Task: estimate the AM05 result for VRh2Ni (P4/mmm) (on the lattice of TiRh2Ni).
Answer: density of states within about 0.2 eV of the Fermi level 1.020 states/eV per atom, mean Fermi velocity 2.548 10⁵ m/s and largest spin moment on one atom 0.000 μB